Compound & Space group & Theory & Remark & Result \\
\hline
MgIn2Zr2S8 & Imm2 & DFT (r2SCAN) & - & unit-cell volume (Z = 2) 610.7 Å³; volume per atom 23.49 Å³ \\
Ta3W2Al3B & P63/mcm & DFT-PBE & - & unit-cell volume 272.9 Å³; number of atoms in the cell 18; volume per atom 15.16 Å³ \\
Zn3PbSSe3 & Pmm2 & hybrid DFT (HSE06) & - & unit-cell volume (8 atoms) 204.8 Å³; volume per atom 25.60 Å³ \\
BaSiOSe2 & P2_12_12_1 & DFT-PBE & - & unit-cell volume (20 atoms) 526.6 Å³ \\
NbHf3O8 & Cmmm & MACE-MPA-0 (machine-learned potential) & - & unit-cell volume 259.5 Å³; number of atoms in the cell 24 \\
Al2CuAu7 & I4/mmm & PET-OMAD-S (machine-learned potential) & doubtful: it relaxed to a cell whose proportions differ from the given one's by over 8% & unit-cell volume 342.0 Å³; number of formula units Z 2 \\
AlIn4P4Sb & Imm2 & DFT (r2SCAN) & - & unit-cell volume (20 atoms) 524.8 Å³ \\
rock-salt CsH & Fm-3m & DFT-PBEsol & - & unit-cell volume (8 atoms) 245.5 Å³ \\